[DFT-r2SCAN] SnGe5SeTe5 in Pm, monoclinic, copper replacing tin, 1 in 4: a = 7.902 Å, cell parameter along the b axis = 4.161 Å, c-axis length = 10.27 Å, average nearest-neighbor distance at the 6-coordinate dopant site = 3.045 Å, volumetric strain based on volume per atom = -0.983 %
[DFT-r2SCAN] LaSi2 in C2/m, monoclinic: reflectance trough wavelength = 400 nm, R at the reflectance dip = 45 %
[DFT (LDA)] CdHgTe2 in P3m1, trigonal, thallium replacing mercury, 1 in 9 (remark: doubtful): substitutional energy = 0.46 eV
[DFT-r2SCAN] ferroelectric CsH2PO4: u_rms(Cs) along a at 298 K = 0.159 Å, rms displacement u_rms of Cs along [010] at T = 298 K = 0.158 Å, u_rms of Cs along c at 298 K = 0.186 Å, u_rms(H) along a at 298 K = 0.172 Å, rms displacement u_rms of H along [010] at T = 298 K = 0.191 Å, u_rms of H along c at 298 K = 0.198 Å
[DFT-r2SCAN] Cu2HgSiTeS3 in Cm, monoclinic: u_rms(S) along a at 298 K = 0.099 Å, u_rms of S along c at 298 K = 0.100 Å
[r2SCAN+rVV10] C22H34Al2N2 in P-1, triclinic: ΔEf = -0.09 eV atom⁻¹
[DFT-r2SCAN] Ag5Zn2Sn in I4/mmm, tetragonal: ε′(633 nm) = -19, ε″(633 nm) = 10
[DFT-r2SCAN] FeZn2 in Cmcm, orthorhombic: mass density = 7.91 g/cm3